[BEEF-vdW] SrCuSn (space group P6_3/mmc): conventional cell volume = 170.1 Å³, number of formula units Z = 2
[PBEsol] Ba2CdAs2 (space group Cmc2_1): unit cell volume (20 atoms) = 628.6 Å³, volume per atom = 31.43 Å³
[r2SCAN] CaZrTeO6 (space group P-31c): cell volume (Z = 2) = 245.9 Å³
[HSE06] SnGe3 (space group Imm2): volume of the unit cell = 413.0 Å³, number of atoms in the cell = 16
[PBE] TaWN2 (space group Pmm2): unit cell volume = 42.58 Å³, number of atoms in the cell = 4
[PET-OMAD-S (machine-learned potential)] Tl2Ga2SeS3 (space group Pma2): conventional cell volume = 377.0 Å³, number of atoms in the cell = 16, volume per atom = 23.56 Å³
[LDA] AlSiGeNbO8 (space group I-4m2): unit-cell volume = 237.6 Å³, number of atoms in the cell = 24
[r2SCAN] Co2AlB2 (space group Cmmm): unit-cell volume = 88.30 Å³, number of formula units Z = 2, volume per atom = 8.830 Å³